{"formula": "Ru2 Ta1 V1", "sg": "P4/mmm, tetragonal", "xc": "DFT-HSE06", "cell volume V (4 atoms) [Å³]": 57.75}
{"formula": "B1 Ni3 O5", "sg": "Pbam, orthorhombic", "xc": "r2SCAN+U", "cell volume V (36 atoms) [Å³]": 327.6}
{"formula": "Li5V2Si2O10", "sg": "Pmm2", "xc": "r2SCAN+U", "cell volume V [Å³]": 190.2, "number of atoms in the cell": 19}
{"formula": "Lu3ScS2Br4", "sg": "P3m1", "xc": "r2SCAN+rVV10", "cell volume V [Å³]": 238.8, "number of formula units Z": 1, "volume per atom [Å³]": 23.88}
{"formula": "Ba2TiNbS6", "sg": "P-3m1", "xc": "DFT-PBEsol", "cell volume V [Å³]": 223.8, "number of atoms in the cell": 10, "volume per atom [Å³]": 22.38}
{"formula": "Ag8 As7 Gd1 O32 Si1 Sr7", "sg": "Cm, monoclinic", "xc": "DFT-r2SCAN", "cell volume V (112 atoms) [Å³]": 1637, "volume per atom [Å³]": 14.62}
{"formula": "Heusler NbCo₂Al", "sg": "Fm3̄m, cubic", "xc": "DFT-PBEsol", "cell volume V (16 atoms) [Å³]": 204.5}
{"formula": "B2 Ga1 N2 P1", "sg": "I4̄m2, tetragonal", "xc": "AM05", "cell volume V [Å³]": 114.3, "number of atoms in the cell": 12, "volume per atom [Å³]": 9.522}